crystal, space group, functional, remark, 300 K lattice thermal conductivity (LTC) along a from the Peierls–Boltzmann equation using HSE06 [W/(m·K)], "κL along b at 300 K (BTE, HSE06) [W/(m·K)]", "lattice part of the thermal conductivity parallel to c at 300 K (Boltzmann transport theory, HSE06 hybrid DFT) [W/(m·K)]", isotropic average of κl at 300 K in the absence of isotopic disorder (HSE06 Boltzmann transport calculation) [W/(m·K)], lattice thermal conductivity along the most conductive direction at 300 K from the Boltzmann transport equation with HSE06 [W/(m·K)]
AlMoO3, "P21/m, no. 11", HSE, without scattering by spins, 17.81, 32.37, 14.04, 22.38, 32.37